monoclinic CrMnMoO₆ (C2/m) / r²SCAN / unit cell volume: 360.0 Å³ / number of formula units Z: 4
rhombohedral AsBe₂P₃Pb₂ (R3m) / PET-OMAD-S (machine-learned potential) / unit cell volume (hexagonal axes): 508.6 Å³ / number of atoms in the cell: 24
rhombohedral LaLiTe₂ (R3̄m) / r²SCAN / unit cell volume (hexagonal axes): 383.6 Å³ / number of formula units Z: 3 / volume per atom: 31.97 Å³
tetragonal CoGaGe (P4/nmm) / GGA-PBEsol / unit cell volume: 83.83 Å³ / number of atoms in the cell: 6
tetragonal IrMo₂Rh (I4/mmm) / DFT-LDA / unit cell volume (8 atoms): 113.8 Å³
orthorhombic Mo₄W₃ (Fmmm) / GGA-PBE / unit cell volume: 447.2 Å³ / number of atoms in the cell: 28
tetragonal H₄Lu₂S₂Sr (I4/mmm) / SevenNet-0 (machine-learned potential) / unit cell volume: 261.2 Å³ / number of formula units Z: 2
tetragonal AlO₃₂Ti₁₅ (I4̄m2) / r²SCAN / unit cell volume (Z = 2): 1085 Å³
rhombohedral CO₃Pb (R3m) / r²SCAN / unit cell volume (hexagonal axes, Z = 3): 197.4 Å³
tetragonal Co₂Ga₃ (P4̄c2) / r²SCAN / unit cell volume (Z = 4): 270.0 Å³
tetragonal Al₃CoNiRu (P4mm) / GGA-PBEsol / unit cell volume (Z = 1): 72.74 Å³
cubic TaTc₂Zr (Fm3̄m) / r²SCAN / unit cell volume: 266.9 Å³ / number of formula units Z: 4 / volume per atom: 16.68 Å³